Calculated properties

BaAs2Sb in C2/m
functional: LDA
unit cell volume (Z = 4): 456.8 Å³

InAlS2 in C2/c, monoclinic
functional: r²SCAN+rVV10
unit cell volume: 380.2 Å³
number of formula units Z: 4

Cd2ZnS3 in P3m1, trigonal
functional: Stillinger-Weber (force field)
unit cell volume (6 atoms): 137.9 Å³

Cs4CrSe4 in I-42m, tetragonal
functional: GGA-PBEsol
unit cell volume: 703.1 Å³
number of atoms in the cell: 18

SrMgAsCl in R3m
functional: r²SCAN
unit cell volume (hexagonal axes, Z = 3): 338.0 Å³
volume per atom: 28.16 Å³

AgCoCrO4 in Imma
functional: PBE+U
unit cell volume: 329.6 Å³
number of formula units Z: 4
volume per atom: 11.77 Å³

BaW28Al6Ge2B32 in Cmmm
functional: r²SCAN
unit cell volume (Z = 2): 1551 Å³

HfZrS4 in P2/m, monoclinic
functional: LDA
unit cell volume: 124.6 Å³
number of formula units Z: 1

Ru2O5 in C2/c, monoclinic
functional: r²SCAN+rVV10
unit cell volume (Z = 4): 292.6 Å³

BiScO4 in Cmmm, orthorhombic
functional: r²SCAN
unit cell volume: 154.6 Å³
number of atoms in the cell: 12

Mo (molybdenum) in P63/mmc, hexagonal
functional: r²SCAN
unit cell volume (2 atoms): 31.94 Å³

B2O3 (boric oxide) in C2, monoclinic
functional: GGA-PBE
unit cell volume (Z = 8): 1140 Å³
volume per atom: 28.51 Å³

Cs2Au2CdBi2 in C2/m, monoclinic
functional: r²SCAN
unit cell volume: 632.4 Å³
number of formula units Z: 2

HfNi2Pt in P4/mmm, tetragonal
functional: r²SCAN
unit cell volume (Z = 1): 55.36 Å³

NbI2Cl3 in P21
functional: r²SCAN+rVV10
unit cell volume (12 atoms): 411.7 Å³

Ga3BPAs2Sb in P1, triclinic
functional: PET-OMAD-S (machine-learned potential)
unit cell volume (8 atoms): 164.5 Å³